Calculated properties

Q: What does PET-OMAD-S (machine-learned potential) give for monoclinic SrCaAl₂Si₂O₈F₂ in C2?
A: The unit cell volume is 355.5 Å³ and the number of formula units Z is 2.

Task: estimate the SCAN result for GaP (gallium(III) phosphide).
Answer: conventional cell volume (8 atoms) 162.8 Å³

Q: What does PBEsol give for ZrIr3Ge4 in Pm?
A: The cell volume is 131.5 Å³ and the number of atoms in the cell is 8.

Q: What does PBEsol give for monoclinic cesium vanadium sulfide CsVS₂ in C2/c?
A: The unit cell volume is 461.8 Å³ and the number of formula units Z is 4.

Q: What does r2SCAN+SOC give for trigonal B₃P₂N in P3m1?
A: The conventional cell volume (12 atoms) is 117.1 Å³.

Task: estimate the r2SCAN result for rhombohedral Ga₅Rh₃GeO₁₄ in R3.
Answer: unit cell volume (hexagonal axes, 69 atoms) 742.4 Å³

Task: estimate the PBE result for tetragonal lanthanum oxide fluoride.
Answer: cell volume V (Z = 2) 98.18 Å³

Q: What does PBEsol give for rhombohedral magnesium tin arsenide MgSnAs₂ in R3m?
A: The conventional cell volume (hexagonal axes) is 331.0 Å³ and the number of formula units Z is 3.

Q: What does r2SCAN give for monoclinic YInSi₂O₇ in C2?
A: The cell volume is 274.6 Å³ and the number of formula units Z is 2.

Task: estimate the PET-OMat-S (machine-learned potential) result for monoclinic Sc₂O₃ (scandium(III) oxide) in C2/m.
Answer: volume of the unit cell 246.6 Å³ and number of formula units Z 4

Q: What does rVV10 give for triclinic In₂Te₃ (diindium tritelluride) in P1?
A: The unit cell volume is 172.5 Å³, the number of atoms in the cell is 5 and the volume per atom is 34.49 Å³.

Q: What does OFR2 give for trigonal Cu-Al compound CuAl₅ in P-3m1?
A: The unit cell volume (Z = 1) is 90.15 Å³.

Task: estimate the r2SCAN result for rhombohedral hafnium indium nitride Hf₂In₂N in R-3m.
Answer: unit-cell volume (hexagonal axes) 279.7 Å³ and number of atoms in the cell 15

Task: estimate the PBEsol result for monoclinic Al₅GaPAs₂Sb₃ in Cm.
Answer: volume of the conventional unit cell (24 atoms) 610.3 Å³

Task: estimate the PBEsol result for Sc3NiAl3Si2 in P-62m.
Answer: cell volume V 145.4 Å³ and number of atoms in the cell 9

Task: estimate the OFR2 result for CrMnAs2 in Pmn21.
Answer: cell volume 123.0 Å³ and number of formula units Z 2